{"compound": "Mg2SiO4", "space_group": "P-3m1", "system": "Li-for-Mg substitution (LiMg), 3f site at (0.5, 0, 0.5)", "method": "r2SCAN with HSE06 band edges", "remark": "further charges may be stable", "FWHM at 300 K of the luminescence from electron capture by a centre of charge 0 [eV]": 0.81}
{"compound": "InBr3", "space_group": "R-3", "system": "Se-for-Br substitution (SeBr)", "method": "r2SCAN+rVV10 with HSE06 band edges", "luminescence band width at 300 K for capture of a hole by the defect with charge -1 [eV]": 0.40}